Compound; Space group; Theory; Remark; Result
Sc₂Rh₃Au₃; Pmmm; DFT-r2SCAN; -; "unit-cell volume (Z = 1) 128.7 Å³; volume per atom 16.09 Å³"
Na₂InAlTe₄; I4̄; DFT-r2SCAN; -; "unit-cell volume 575.0 Å³; number of formula units Z 2"
Ta3TiRh4Cu16; P-43m; DFT-PBEsol; -; "cell volume V (Z = 1) 297.0 Å³; volume per atom 12.38 Å³"
TlSnS₂; C2/m; DFT-r2SCAN; -; unit cell volume (24 atoms) 604.8 Å³
Dy5Hg2Sn; I4/mcm; DFT-r2SCAN; -; volume of the unit cell (32 atoms) 876.5 Å³
B19 MoRh; Pmma; DFT-r2SCAN; -; "cell volume V 57.91 Å³; number of atoms in the cell 4; volume per atom 14.48 Å³"
GaAl2NP2; P3m1; DFT-PBE; -; "unit cell volume 103.8 Å³; number of formula units Z 1; volume per atom 17.30 Å³"
SrMgNiGa; R3m; MACE-MPA-0 (machine-learned potential); -; "unit cell volume (hexagonal axes) 288.9 Å³; number of atoms in the cell 12"
SnGe; P6₃mc; GFN1-xTB (tight binding); -; cell volume (4 atoms) 113.1 Å³
NH₄La(SO₄)₂; P2₁/m; DFT-r2SCAN; -; "conventional cell volume (Z = 2) 355.8 Å³; volume per atom 11.12 Å³"
BaAu₃GaS₄; P2₁/c; DFT-r2SCAN; -; cell volume V (Z = 8) 1850 Å³
SrSnPb₂; P4/mmm; PBE+D3(BJ); -; "unit cell volume 122.1 Å³; number of formula units Z 1"
HfRuIrIn; F-43m; r2SCAN+rVV10; -; conventional cell volume (Z = 4) 264.4 Å³
ErCu₂In; Fm3̄m; DFT-PBE; -; volume of the conventional unit cell (Z = 4) 288.3 Å³
TaNb4C5; C2/m; DFT-PBEsol; -; "conventional cell volume 219.9 Å³; number of formula units Z 2"
Re₆RuOs; P6̄m2; DFT-HSE06; -; "conventional cell volume 114.1 Å³; number of formula units Z 1"
MgTiO₃; P4mm; DFT-PBEsol; -; "cell volume V (Z = 1) 61.13 Å³; volume per atom 12.23 Å³"
In₃GaP₂As₂; Cm; r2SCAN0; -; "cell volume 402.9 Å³; number of formula units Z 2; volume per atom 25.18 Å³"
BeMg₃Hg₃S₇; R3m; DFT-PBE; -; "volume of the conventional unit cell (hexagonal axes, Z = 3) 1002 Å³; volume per atom 23.87 Å³"
YScGaN₃; Imm2; DFT-r2SCAN; -; unit-cell volume (12 atoms) 143.4 Å³
L12 Au3Ni; Pm-3m; DFT-PBE; -; "volume of the conventional unit cell 64.89 Å³; number of atoms in the cell 4; volume per atom 16.22 Å³"
W2Mo2Te5SSe2; Pm; rVV10; doubtful: it relaxed to a cell whose proportions differ from the given one's by over 8%; "cell volume 291.6 Å³; number of formula units Z 1"
ScTiIr₆B; F4̄3m; DFT-PBE; -; "unit-cell volume 512.7 Å³; number of formula units Z 4"
Fr₂RbPuCl₆; Fm3̄m; r2SCAN+U; -; "volume of the unit cell 1572 Å³; number of formula units Z 4"
NpP; P6₃/mmc; DFT-PBEsol; -; "conventional cell volume 84.96 Å³; number of formula units Z 2"
HfTaW₂Si₂; Fmm2; r2SCAN+SOC; -; "unit cell volume 374.5 Å³; number of formula units Z 4; volume per atom 15.60 Å³"
Li₃NpBr₈; C2/m; r2SCAN+rVV10; -; volume of the conventional unit cell (Z = 2) 663.1 Å³
Ba₃SrGe₂O₈; Amm2; DFT-r2SCAN; -; "unit cell volume 404.5 Å³; number of atoms in the cell 28"
TiZnIn; P6₃/mmc; DFT-HSE06; -; "volume of the unit cell 105.5 Å³; number of formula units Z 2"
WO2; Fm-3m; SevenNet-l3i5 (machine-learned potential); -; "volume of the conventional unit cell 131.9 Å³; number of atoms in the cell 12; volume per atom 10.99 Å³"
KAuPo2; P4/mbm; r2SCAN+rVV10; -; "cell volume V 275.9 Å³; number of atoms in the cell 8; volume per atom 34.49 Å³"
Mn₂ZnAs₂; P3̄m1; HSE06+D3; D3 may have made this false; "unit cell volume 95.50 Å³; number of formula units Z 1; volume per atom 19.10 Å³"